PBEsol predicts that perovskite LiNiH3 has a resistivity anisotropy ρ_max/ρ_min of 1.00, a phonon contribution to the resistivity at T = 300 K along the best-conducting axis of 4.71 μΩ-cm, a resistivity of a square wire of width 8 nm at 300 K of 9.6 μΩ-cm and a phonon-limited resistivity–density product at 300 K of 16.1 μΩ cm g/cm³.